According to r²SCAN, CuGe12Si16P3 [P1] has a unit cell volume (32 atoms) of 661.8 Å³. At the rev-vdW-DF2 level, Sn2Hf4C3Ge3 [P3m1] shows a volume of the conventional unit cell (Z = 1) of 242.9 Å³. At the MEAM (force field) level, ZrCu3 [P6_3/mmc] shows a volume of the conventional unit cell (Z = 2) of 115.6 Å³ and a volume per atom of 14.45 Å³. At the PBEsol level, Sb2GaP3 [P3m1] (remark: doubtful: it relaxed to a cell whose proportions differ from the given one's by over 8%) shows a unit cell volume (6 atoms) of 161.7 Å³.